DFT results

Task: estimate the r²SCAN+U result for orthorhombic Mn2O3F (Amm2).
Answer: cell volume (Z = 2) 124.8 Å³

Q: What does GGA-PBE give for LiCuMoO4 (I-4)?
A: The unit cell volume is 197.1 Å³, the number of formula units Z is 2 and the volume per atom is 14.08 Å³.

Task: estimate the r²SCAN+U+rVV10 result for rhombohedral calcium cobalt oxide Ca4CoO5 (R3m).
Answer: unit-cell volume (hexagonal axes) 782.4 Å³ and number of formula units Z 6

Task: estimate the GGA-PBEsol result for AlBAs2 (P-4m2).
Answer: unit cell volume (Z = 2) 143.0 Å³

Task: estimate the GGA-PBE result for tetragonal NiCu2Zn intermetallic (P4/mmm).
Answer: conventional cell volume (4 atoms) 48.04 Å³

Q: What does GGA-PBEsol give for tetragonal Ba4PTe2I (I4/mmm)?
A: The unit-cell volume (Z = 2) is 644.9 Å³.

Task: estimate the MACE-MPA-0 (machine-learned potential) result for Pd2Ni3Sn2 (R-3m).
Answer: volume of the unit cell (hexagonal axes, Z = 3) 314.2 Å³

Q: What does GGA-PBE give for trigonal barium gallium tin hydride BaGaSnH (P3m1)?
A: The cell volume is 98.57 Å³ and the number of atoms in the cell is 4.

Task: estimate the GGA-PBEsol result for triclinic scandium aluminum indium oxide Sc4AlIn3O12 (P-1).
Answer: volume of the unit cell 224.1 Å³ and number of formula units Z 1

Task: estimate the r²SCAN result for orthorhombic Hf2Co7 intermetallic (Fmmm).
Answer: unit cell volume 462.2 Å³, number of atoms in the cell 36 and volume per atom 12.84 Å³

Task: estimate the r²SCAN result for hexagonal rhenium cobalt boride ReCoB (P-62m).
Answer: cell volume (Z = 3) 89.37 Å³ and volume per atom 9.930 Å³

Task: estimate the HSE result for RbAg2AuSe2 (C2/m).
Answer: cell volume (12 atoms) 396.3 Å³

Q: What does GGA-PBE give for tetragonal TaNi2 intermetallic (I4/mmm)?
A: The unit cell volume is 79.62 Å³ and the number of atoms in the cell is 6.

Task: estimate the PET-OMAD-S (machine-learned potential) result for hexagonal ScAgSn intermetallic (P-62m).
Answer: volume of the conventional unit cell (9 atoms) 185.6 Å³

Task: estimate the r²SCAN+U result for monoclinic Ca3Cr2Si4O14 (C2/c).
Answer: unit-cell volume (92 atoms) 1064 Å³

Q: What does LDA give for rhombohedral CuGeSbTe (R3m)?
A: The unit cell volume (hexagonal axes) is 315.6 Å³ and the number of formula units Z is 3.